With r2SCAN+rVV10, we obtain for C6H4Cl2N2Ni (Pnma) (remark: has imaginary modes) a phonon cutoff frequency of 3219 cm⁻¹.
With r2SCAN meta-GGA, we obtain for BaPdSn3 (I4mm) a phonon cutoff frequency of 173 cm⁻¹, a phonon band centre of 103 cm⁻¹, a Debye temperature θ_D from the average phonon frequency of 198 K, a largest gap in the phonon spectrum of 0 cm⁻¹, a zero-point energy of 19.2 meV per atom and a gravimetric heat capacity at constant volume (298 K) of 0.203 J/(g K).
With r2SCAN meta-GGA, we obtain for wurtz-stannite Cu2HgSiSe4 a phonon cutoff frequency of 418 cm⁻¹, a zone-center wavenumber ν_LO of the highest longitudinal mode of 417 cm⁻¹, a phonon band centre of 158 cm⁻¹, a Debye temperature θ_D from the average phonon frequency of 303 K, a largest gap in the phonon spectrum of 163 cm⁻¹ and a zero-point energy of 29.4 meV per atom.
With r2SCAN meta-GGA, we obtain for InGa7O12 (P-1) a phonon cutoff frequency of 797 cm⁻¹, a zone-center wavenumber ν_LO of the highest longitudinal mode of 786 cm⁻¹, a phonon band centre of 385 cm⁻¹, a Debye temperature θ_D from the average phonon frequency of 738 K, a largest gap in the phonon spectrum of 0 cm⁻¹ and a zero-point energy of 71.5 meV per atom.